We ran r2SCAN+rVV10 on LaLuTe3 (Pnma) and found that its density is 7.20 g/cm³, its energy above competing phases is 32 meV/atom and its cohesive energy is 4.96 eV/atom.
When amorphous Ga91Mg9 oxide is calculated with r2SCAN+rVV10 (remark: a learned potential made the glass), the density is 5.04 g/cm³.
We ran r2SCAN on Be2AlPN4 (I-42m, no. 121) and found that its density is 3.27 g/cm³, its energy above competing phases is -4 meV/atom and its cohesive energy is 5.50 eV/atom.
When C4H6B12Cs2I12N2 (C2/m, no. 12) is calculated with r2SCAN+rVV10, the density is 3.76 g/cm³.
We ran r2SCAN on Sr2PtGe2 (Immm, no. 71) and found that its density is 6.84 g/cm³, its cohesive energy is 4.19 eV/atom and its states at Fermi level is 0.643 per eV per atom.
When amorphous Si-B-Ge-O (cation ratio Si:B:Ge = 74:17:9) is calculated with r2SCAN+rVV10 (remark: a learned potential made the glass), the density is 2.287 g/cm³, the Young's modulus is 57.127 GPa, the mean coordination of the cations is 3.822, the mean bond length is 1.597 Å and the formation energy is -2.791 eV/atom.
We ran r2SCAN on MnFe3Al8 (P4_2/mnm, no. 136) and found that its density is 4.74 g/cm³, its energy above competing phases is 29 meV/atom, its cohesive energy is 4.06 eV/atom and its states at Fermi level is 0.01 per eV per atom.
When Ge3Te4 (R-3m, no. 166) is calculated with r2SCAN+rVV10, the density is 6.304 g/cm³, the mean distance to the nearest neighbour is 2.818 Å, the lattice constant a is 3.999 Å, the lattice constant c is 41.56 Å and the mean distance from the Ge site to its 6 nearest neighbours is 2.909 Å.
When Y2Sc2ZrP3 (P-3m1, no. 164) is calculated with r2SCAN+rVV10, the density is 4.09 g/cm³, the energy above competing phases is 146 meV/atom, the cohesive energy is 5.48 eV/atom and the states at Fermi level is 0.49 per eV per atom.
When Au8Ba2Bi3As (Pm, no. 6) is calculated with PBEsol, the density is 12.65 g/cm³, the mean distance to the nearest neighbour is 2.859 Å, the lattice constant a is 8.361 Å, the lattice constant b is 4.799 Å, the lattice constant c is 9.182 Å and the β of the conventional cell is 114.5 °.
We ran r2SCAN on Er3Rh4Ge13 (Pm-3n, no. 223) and found that its density is 8.68 g/cm³.
We ran r2SCAN+rVV10 on ordered Mg0.4Hg0.2Zn0.4Se (I-4m2, no. 119) and found that its density is 5.13 g/cm³, its energy above competing phases is 27 meV/atom and its cohesive energy is 3.06 eV/atom.
When a random alloy of Be0.5Mn0.5Se (F-43m) is calculated with r2SCAN, the density is 4.41 g/cm³.
We ran r2SCAN on Li4Ta3TeO12 (P1, no. 1) and found that its density is 6.96 g/cm³, its energy above competing phases is 55 meV/atom, its cohesive energy is 5.85 eV/atom and its states at Fermi level is 0.13 per eV per atom.
We ran r2SCAN on Li6V2O7 (P-1) and found that its density is 3.18 g/cm³, its energy above competing phases is 26 meV/atom and its cohesive energy is 4.98 eV/atom.
We ran r2SCAN+rVV10 on amorphous Hf58Al42 oxynitride with 7% N (remark: a learned potential made the glass) and found that its density is 7.423 g/cm³, its Young's modulus is 155.470 GPa, its mean coordination of the cations is 5.599, its mean bond length is 2.010 Å and its formation energy is -3.377 eV/atom.
When ZrFe6Ga6 (Immm, no. 71) is calculated with r2SCAN, the density is 7.75 g/cm³, the energy above competing phases is -27 meV/atom, the cohesive energy is 4.17 eV/atom and the states at Fermi level is 0.37 per eV per atom.
We ran r2SCAN+rVV10 on Cs8CrO5(N3)3F (P1) and found that its density is 4.03 g/cm³, its energy above competing phases is 29 meV/atom and its cohesive energy is 3.99 eV/atom.
We ran r2SCAN on amorphous Fe62Co26Zr12 (remark: a learned potential made the glass) and found that its density is 7.783 g/cm³, its mean coordination is 12.675, its mean bond length is 2.649 Å and its formation energy is 0.024 eV/atom.
We ran r2SCAN+rVV10 on amorphous Zr55Hf45 oxide (remark: a learned potential made the glass) and found that its density is 7.137 g/cm³, its Young's modulus is 133.742 GPa, its mean coordination of the cations is 6.420, its mean bond length is 2.119 Å and its formation energy is -3.668 eV/atom.
When amorphous Na-doped SiO2 (24 cation % Na) is calculated with r2SCAN+rVV10 (remark: a learned potential made the glass), the density is 2.319 g/cm³, the Young's modulus is 59.879 GPa, the mean coordination of the cations is 4.251, the mean bond length is 1.850 Å and the formation energy is -2.872 eV/atom.
We ran r2SCAN on ThPt2Ge2 (P4/nmm, no. 129) and found that its density is 13.38 g/cm³, its energy above competing phases is -59 meV/atom, its cohesive energy is 6.00 eV/atom and its states at Fermi level is 0.34 per eV per atom.
When (NH4)2Fe(C2O4)Cl3·2H2O (P21/m) is calculated with r2SCAN+U+rVV10, the density is 1.83 g/cm³.
When magnesium aluminate (Imma, no. 74) is calculated with r2SCAN, the density is 3.639 g/cm³, the mean distance to the nearest neighbour is 1.841 Å, the lattice constant a is 5.650 Å, the lattice constant b is 5.715 Å, the lattice constant c is 8.040 Å and the shortest distance from Al to another atom is 1.778 Å. Experiment gives MgAl2O4 (spinel, Fd-3m) a density of 3.6 g/cm³ (296 K).